| compound | theory | volume of the unit cell [Å³] | number of formula units Z | volume per atom [Å³] |
|---|---|---|---|---|
| chalcopyrite silver gallium telluride | r2SCAN+rVV10 | 483.4 | 4 | 30.21 |